## LiMgTlO$_3$ in Imm2, No. 44
PBEsol results
cell volume V: 133.2 Å³
number of formula units Z: 2
volume per atom: 11.10 Å³

## L10 PtZn in P4/mmm
PBEsol results
cell volume (2 atoms): 27.90 Å³

## Cd$_3$SnS$_3$Se in P4/mmm, No. 123
PET-MAD-S 1.6 (machine-learned potential) results
unit cell volume: 174.3 Å³
number of formula units Z: 1

## beta-NaFeO2-type MgSnN$_2$
PET-OMAD-S (machine-learned potential) results
conventional cell volume: 223.0 Å³
number of atoms in the cell: 16

## Tl2Ba3O6 in I4/mmm
r2SCAN results
unit cell volume (Z = 2): 405.7 Å³

## monoclinic RbH$_2$PO$_4$ in P2$_1$/c, No. 14
PBE results
cell volume V: 453.9 Å³
number of atoms in the cell: 32
volume per atom: 14.18 Å³

## Cu$_3$AlIn$_2$O$_6$ in C2/m, No. 12
PBEsol results
volume of the conventional unit cell: 295.3 Å³
number of formula units Z: 2

## MoReSe$_4$ in P$\bar{6}$m2, No. 187
rev-vdW-DF2 results
unit cell volume (Z = 1): 121.6 Å³